Calculated properties

compound & space group & method & remark & result \\
\hline
AlBN$_2$ & R3m & CHGNet 0.3.0 (machine-learned potential) & - & cell volume (hexagonal axes, Z = 3) 97.90 Å³ \\
Ni2AlTe & P4/nmm & r2SCAN+rVV10 & - & cell volume (Z = 2) 134.8 Å³; volume per atom 16.85 Å³ \\
MgAl$_{10}$O$_{16}$ & R3m & rigid-ion Morse (force field) & - & cell volume (hexagonal axes) 729.0 Å³; number of formula units Z 3; volume per atom 9.000 Å³ \\
NiPS$_3$ & C2/m & PBE+D3(BJ) & not the ground state & cell volume 355.1 Å³; number of atoms in the cell 20; volume per atom 17.76 Å³ \\